Simulation summary

Within r²SCAN+rVV10, C16H8MnN10O4 (space group P2_1/c) is found to have a distance to the convex hull of 382 meV atom⁻¹, an energy of cohesion of 5.28 eV atom⁻¹ and a D_calc of 1.60 g/cm3.